First-principles data

When Ti₃MoC₄ (R3̄m, #166) is calculated with r²SCAN, the L* value is 72, the CIELAB a* is 2, the CIELAB yellow-blue coordinate b* is -4 and the C*_ab is 5.

We ran r2SCAN+U+rVV10 on Fe(BF₄)₂ (C2/m, #12) and found that its E_hull is 27 meV/atom and its density ρ is 3.06 g/cm³.

We ran r2SCAN+rVV10 on SbAs₃Se₆ (P2₁, #4) and found that its density ρ is 5.07 g/cm³, its energy above the lowest-energy combination of other phases is 8 meV/atom and its cohesive energy E_c is 2.99 eV atom⁻¹.

When Nb₃VO₁₀ (Pm, #6) is calculated with LDA (remark: doubtful), the hole effective mass (harmonic mean over directions) is 3.394 m_e.

We ran r2SCAN+rVV10 on Na₂MgHf₂Te₆ (C2/m, #12) and found that its computed minimum vertical gap between the valence and conduction bands is 1.24 eV and its bandgap calculated with spin–orbit coupling (SOC) is 0.47 eV.

When Cu₃VS₄(100) grown on strontium oxide (100) is calculated with r2SCAN+rVV10, the shortest film–substrate distance is 1.83 Å.

We ran SG4 on Sc₂ZrGa (P4/mmm, #123) and found that its ρ_0λ along c is 19.48 10⁻¹⁶ Ω m².

We ran r²SCAN on SrNiSn₃ (I4mm, #107) and found that its ħω_p is 4.3 eV, its rms Fermi velocity is 0.69 ×10⁶ m/s, its spin-summed Fermi-level DOS is 0.35 per eV per atom, its λ is 0.33, its transport electron-phonon coupling constant is 0.33 and its phonon energy at which the cumulative transport electron-phonon coupling reaches half its total is 11 meV.

We ran r²SCAN on YFeSi₃ (I4mm, #107) and found that its avg. Bader charge (Y) is 1.70 e, its avg. Bader charge (Fe) is -1.01 e and its avg. Bader charge (Si) is -0.23 e.

When FeZn (I4/mmm, #139) is calculated with HSE06, the computed band gap is 0.00 eV.

We ran r²SCAN on ordered Zr₁.₅Ti₀.₅Rh (P4mm, #99) and found that its EFG tensor eigenvalue V_zz for Ti is 1.27 ×10²¹ V/m², its quadrupole asymmetry parameter for titanium is 0.00, its magnitude of the Ti quadrupole coupling constant is 7.57 MHz and its highest Ti NQR frequency is 1.62 MHz.

When Mn₃Fe₃Ga₂ (P4̄m2, #115) is calculated with r²SCAN, the maximum local magnetic moment is 3.55 μB, the μ_0M_s is 0.82 T, the absolute spin polarisation at the Fermi level is 32 % and the energy by which FM order is favored over the best competing order is -39 meV per magnetic atom.

When RbFe₂Se₃ (Cmcm, #63) (T = 300 K) is calculated with r2SCAN+rVV10, the frequency ω at which the normalized cumulative κ_L of 100 nm grains reaches 50% is 49 cm⁻¹ and the frequency ω at which the normalized cumulative κ_L of 100 nm grains reaches 90% is 205 cm⁻¹.

When Cu₂GaAlTe₄ (I4̄, #82) is calculated with r2SCAN+rVV10 and r2SCAN, the Fröhlich α (electrons) is 0.151, the binding energy of the electron polaron is 4.4 meV, the electron polaron effective mass is 0.24 m_e, the Frohlich coupling strength for holes is 0.193, the binding energy of the hole polaron is 5.7 meV and the mean longitudinal optical phonon energy is 29 meV.

We ran r2SCAN+U on NaFe3O5 (Pnnm) and found that its ∂E_g/∂p is -14.9 meV/GPa, its computed band gap volume deformation potential is 1.93 eV, its computed change in the smallest direct energy gap per unit volumetric strain is 0.67 eV, its slope of ln(magnetic moment) vs. ln(volume) is 0.08 and its hydrostatic bulk modulus is 129 GPa.

When ZnSn2O3 (Cmc21) is calculated with r2SCAN with independent particles and HSE06's gap, the Abbe coefficient is 9.1, the spread of the absorption onset energy E_onset between polarisations is 0.25 eV, the ε_∞ (IPA) is 4.91, the photovoltaic efficiency limit for an absorber thickness of 500 nm is 2.9 % and the abs. coeff. (589 nm) is 0.00 per μm.

When Agᵢ in rhombohedral AgBiSe₂ (at the chemical potential limit most favorable to the defect) is calculated with r2SCAN with HSE06 band edges, the defect formation energy with E_F halfway between the VBM and CBM is 0.81 eV.

When BaBeI₄ (Pnma, #62) (temperature: 300) is calculated with Boltzmann equation in r2SCAN+rVV10, the average frequency-normalised phonon linewidth at 300 K (Boltzmann transport, r2SCAN) is 8.16 %.

When K₂ZnSiO₄ (Pca2₁, #29) is calculated with r²SCAN, the n-type DOS effective mass is 0.45 m_e, the effective density of states at the conduction band edge at 300 K is 7.5e+18 per cm³, the energy offset of the second conduction band from the first is 0.60 eV, the effective mass of holes is 20 m_e, the hole DOS mass m_dh is 15 m_e and the valence-band effective DOS at 300 K is 1.4e+21 per cm³.

We ran r2SCAN+rVV10 shifted to the HSE06 gap on TiGeSe₄ (Cmc2₁, #36) and found that its computed blueshift of the absorption onset from the bandgap is 0.38 eV, its direct absorption onset at α = 10 μm⁻¹ is 1.84 eV, its α_dir(589 nm) is 8.0 per μm and its η_max of an ideal 0.5 μm thick solar cell (direct transitions only) is 21.8 %.

We ran r²SCAN on CaLa₂RuO₆ (P2₁/c, #14) and found that its valence-band effective DOS at 300 K is 4.2e+20 per cm³, its separation of the two highest valence bands in the VBM spin channel is 0.00 eV and its depth of the opposite-spin valence-band top below the VBM is 0.60 eV.

We ran HSE06 on the Mg_Hf-Mg_Hf associate in HfO₂ (Pca2₁, #29) (remark: the host may rearrange around Mg_Hf–Mg_Hf(0); the host may rearrange around Mg_Hf(0)) and found that its pair binding energy (positive = bound) for neutral defects is 1.49 eV.

When amorphous Si0.7Y0.3O1.85 on GaN is calculated with r²SCAN (remark: a learned potential made the glass), the mass density of the insulator is 3.134 g/cm³ and the insulator ε_∞ is 2.604.

When ZrTa₃Fe₈ (R3m, #160) is calculated with r²SCAN, the mean Bader atomic volume of zirconium is 13.2 Å^3, the mean Bader atomic volume of tantalum is 15.8 Å^3 and the mean Bader atomic volume of iron is 13.1 Å^3.